Computed values

r2SCAN+D3(BJ) run on Bi₂MgTe₄ in R3̄m finished: lowest Γ-point phonon frequency excluding acoustic modes (imaginary reported as negative) = 28.45 cm-1